Compound	Symmetry	System	Functional	Result
ordered In0.5Al0.5N	P3m1, trigonal	biaxial ε∥ = +0.8%, (0001) plane	DFT (PBEsol)	vt (polycrystal) 3.734 km/s; Debye temperature (elastic) 526.7 K
Li2TiCl6	R-3, rhombohedral	-	r2SCAN+rVV10	mass per unit volume 2.42 g/cm³; signed distance to the hull of all other phases (positive above) -5 meV atom⁻¹; cohesive energy of the solid 3.78 eV atom⁻¹
K2HfSe3	C2/c, monoclinic	-	r2SCAN+rVV10	volume 31 A^3/atom
perovskite KMgF3	Pm-3m, cubic	-	DFT (PBEsol)	formation enthalpy -3.3 eV atom⁻¹
Cs2LiVF6	I4/mmm, tetragonal	-	r2SCAN+rVV10	bulk modulus K 40 GPa
Nb2Pt	Cmmm, orthorhombic	-	DFT (r2SCAN)	mass per unit volume 12.37 g/cm³; signed distance to the hull of all other phases (positive above) 13 meV atom⁻¹; cohesive energy of the solid 6.71 eV atom⁻¹; total density of states (TDOS) at EF 0.75 per eV per atom
Ca2AuSi	C2/m, monoclinic	-	DFT (r2SCAN)	mass per unit volume 5.11 g/cm³; cohesive energy of the solid 3.75 eV atom⁻¹; total density of states (TDOS) at EF 0.312 per eV per atom
TaMoSe3Br	P3m1, trigonal	-	r2SCAN+D4	formation enthalpy -0.8 eV atom⁻¹